Calculated properties

DFT-HSE06 run on ordered Pb2CdSe1.5Te1.5 (space group Cm), at 4.5 gigapascals finished: lattice parameter a = 14.10 angstrom, b-axis length = 4.285 angstrom, c lattice constant = 12.05 angstrom, density = 8.434 g/cc, nearest-neighbor distance averaged over all atoms = 2.931 angstrom, minimum first-shell coordination distance d_min of Cd = 2.803 angstrom
DFT-r2SCAN run on V3S4 (space group C2/m) finished: logarithmic volume derivative of the magnetic moment = 0.72, inverse volume compressibility = 83.0 GPa
DFT-r2SCAN run on Mg3RhCu (space group Cmcm) finished: real dielectric function ε_1(633 nm) = -6.1, ε″(633 nm) = 11
r2SCAN with spin–orbit coupling run on Tl8HfMo6O24 (space group C2/m) finished: energy separation of the spin-split valence bands = 0.00 meV, spin-splitting coefficient α_VB = 0.00 eV Å, spin splitting of the conduction band = 0.00 meV, spin-splitting coefficient α for conduction electrons = 0.00 eV Å
r2SCAN+rVV10 and r2SCAN run on MgHg2S3 (space group Imm2) finished: electron Fröhlich coupling constant = 0.706, polaron binding energy E_pol (electron) = 19 meV, effective mass of the electron polaron = 0.15 m0, valence-band Fröhlich constant = 1.51, binding energy of the hole polaron = 41 meV, hole-polaron mass m_pol = 0.74 m0
PBEsol+DMFT at 600 K with a fixed double counting run on MnFe2B4 (space group Immm), double counting: fixed, bands: pbesol, kelvin: 600 finished: percentage of magnetic-ion-derived states at the poorer edge of the DMFT gap E_g, reported as 0 if E_g is zero or set by a wide band = 0.00 %
r2SCAN with HSE06 band edges run on LuBiO3 (space group Pnma), Ni(Lu) center finished: ZPL for capture of a valence-band hole (initial charge state -3) = 2.52 eV, relaxation energy for hole capture in charge state -3 = 1.24 eV, average phonon energy for hole capture in charge state -3 = 31 meV, Huang–Rhys factor (lower bound) for hole capture in the -3 charge state = 39.4, luminescence band maximum for radiative capture of a hole by the defect with charge -3 = 1.28 eV
r2SCAN with HSE06 band edges run on CaZrSi2O7 (space group C2), Zr on Si's site finished: trap level E_t − E_v (+/0) = 1.14 eV, donor ionization energy (+/0) = 5.45 eV, acceptor ionization energy (0/−) = 5.96 eV, trap depth E_c − E_t (0/−) = 0.64 eV, trap level E_t − E_v (−/2−) = 6.24 eV, trap depth E_c − E_t (−/2−) = 0.36 eV
DFT-r2SCAN run on Ba6RhPtAg (space group P-31c) finished: electron population outside the atomic regions per formula unit = 0.09
r2SCAN with HSE06 band edges run on LiZn(CO3)(OH) (space group Pmn21), Cl on O's site, site 2a at 0 0.53 0.94, in the growth that favours it most finished: defect formation energy E^f for a mid-gap Fermi level = 1.73 eV
r2SCAN+U run on CaCuHg2F8 (space group P-1) finished: μ_0M_s = 0.072 T
r2SCAN+rVV10 run on amorphous aluminum yttrium silicon oxide (Y/(Al+Y+Si) = 0.39, Si/(Al+Y+Si) = 0.08) (remark: a learned potential made the glass) finished: density = 3.961 g/cc, Young modulus = 118.197 GPa, average cation CN = 5.285, mean bond distance = 2.041 angstrom, energy of formation = -3.457 eV atom⁻¹
PET-OMAD-S (machine-learned potential) run on ScRh3B2 (space group P6/mmm), +1.5% shear strain between [0001] and [1-100] finished: lowest zone-center optical phonon frequency (negative if imaginary) = 37.29 1/cm
PET-OMat-S (machine-learned potential) run on InV4Cu3O12 (space group Im-3) finished: V/N = 10.2 Å3/atom
DFT-r2SCAN run on AgAu2Zn2 (space group C2/m) finished: Ag 4d partial density of states at the Fermi level per eV per Ag atom = 0.033, Au 5d partial density of states at the Fermi level per eV per Au atom = 0.054, Zn 3d partial density of states at the Fermi level per eV per Zn atom = 0.005
DFT-r2SCAN run on RaZn(CO3)F2 (space group P6_3/m) finished: E_hull = 0.0 meV/atom, atomisation energy per atom = 5.15 eV atom⁻¹, density = 6.13 g/cc, DFT+SOC formation energy = -2.548 eV atom⁻¹
r2SCAN+rVV10 with HSE06 band edges run on PdGeS3 (space group C2/m), Pd(Ge) center, under the most favorable growth conditions for the defect finished: defect formation energy E^f for a mid-gap Fermi level = 2.29 eV
r2SCAN+U run on alpha-chromium(III) oxide, T = 300 K finished: cubic force at classical thermal amplitudes (% of harmonic) = 13, four-phonon percentage of the total scattering rate of heat-carrying phonons = 2, coherence contribution to lattice thermal conductivity in percent = 0.00
DFT-r2SCAN run on Fr2TlYF6 (space group Fm-3m) finished: first-neighbor distance r(Y–F) = 2.17 angstrom, first-neighbor distance r(Tl–F) = 2.68 angstrom, first-neighbor distance r(Fr–F) = 3.44 angstrom
DFT-r2SCAN run on CuBe2GaS4 (space group I-42m), at 300 K finished: frequency at which the normalised accumulated lattice thermal conductivity reaches 50% = 59 1/cm, frequency at which the normalised accumulated lattice thermal conductivity reaches 90% = 185 1/cm
r2SCAN shifted to the HSE06 gap run on AgMg2InS4 (space group I-42m) finished: n(E ⊥ c) at 589 nm = 2.30, refractive index along the c axis at 589 nm = 2.27
DFT-r2SCAN run on ordered TiSn0.5Ge0.5O4 (space group Cmmm) finished: conduction-band effective mass = 0.69 m0
DFT-r2SCAN run on HfRhPt2 (space group P4/mmm) finished: density of states at the Fermi energy including spin-orbit interaction = 0.72 per eV per atom, cohesive energy with SOC = 6.46 eV atom⁻¹
DFT-r2SCAN run on AgZn2WO6 (space group P1) finished: conduction-band density-of-states effective mass = 12 m0, electron effective density of states (Nc) at 300 K = 1.1e+21 cm⁻³, energy of the next same-spin conduction band above the lowest conduction band = 2.00 eV, effective mass (holes) = 4.7 m0, m_h* (DOS) = 5.9 m0, N_V (300 K) = 3.6e+20 cm⁻³
r2SCAN+rVV10 run on orthorhombic RuB2 (110) on top of trigonal CaZn2As2 (0001), fit 4 (remark: this method failed a lab check: work of separation) finished: work per unit area to separate the interface into two free surfaces = 1.32 J/m2
DFT-r2SCAN run on La2Pt3Ga2 (space group Cmcm) finished: g(E_F) = 0.44 per eV per atom
DFT-r2SCAN run on KIrS2 (space group P-3m1) finished: lowest zone-center optical phonon frequency (negative if imaginary) = 102.9 1/cm, direction-averaged lattice contribution to the thermal conductivity at 300 K = 18.57 W m-1 K-1, in-plane (⊥ c) lattice thermal conductivity at 300 K = 25.86 W m-1 K-1, κ_ph ∥ c at 300 K = 3.998 W m-1 K-1, orientation-averaged phonon thermal conductivity at 300 K for isotopically pure material = 19.04 W m-1 K-1
DFT-r2SCAN run on Mg2RhGa6 (space group P-3m1) finished: lightness in the CIE L*a*b* color space = 84, CIE a* = 0.00, CIELAB b* = 2, CIELAB chroma C* = 3
DFT-r2SCAN run on LaMg16Al12 (space group I-43m) finished: absorption cross section per particle volume (C_abs/V) for a small sphere immersed in water, 400 to 700 nm = 7.0 μm²/μm³, absorption cross section per particle volume (C_abs/V) for a small sphere immersed in water, 700 to 1350 nm = 2.1 μm²/μm³
DFT-r2SCAN run on BaGe2P2 (space group P42mc), neutral Ba vacancy, site 2a at 0 0 0, Ba-rich finished: defect formation energy without geometry optimisation = 4.58 eV, Δμ_tot = 0.0 μB
DFT-HSE06 run on Ba4N12Te (space group R-3) finished: calculated E_g (with SOC) = 0.00 eV
r2SCAN with spin–orbit coupling run on Bi(BF4)3 (space group P6_3/m), p-type conduction (remark: The holes are so heavy that they may hop rather than move in bands, which the calculation assumes) finished: 900 K Seebeck coefficient when doped to 1e+18 carriers per cubic centimeter = 844 μV K⁻¹, 900 K Seebeck coefficient when doped to 1e+19 carriers per cubic centimeter = 646 μV K⁻¹, 900 K Seebeck coefficient when doped to 1e+20 carriers per cubic centimeter = 447 μV K⁻¹, 900 K Seebeck coefficient when doped to 1e+21 carriers per cubic centimeter = 247 μV K⁻¹